Calculated properties

AlIn2Se2Te (Cm)
functional: HSE06+D3
unit cell volume (Z = 4): 732.5 Å³

Al5In3N7P (P3m1)
functional: GGA-PBEsol
unit-cell volume: 209.5 Å³
number of atoms in the cell: 16
volume per atom: 13.10 Å³

AlLuO3 (Pnma)
functional: PBE0
cell volume V (Z = 4): 198.6 Å³
volume per atom: 9.930 Å³

Rb3RhF6 (R-3)
functional: r²SCAN
volume of the conventional unit cell (hexagonal axes): 562.1 Å³
number of formula units Z: 3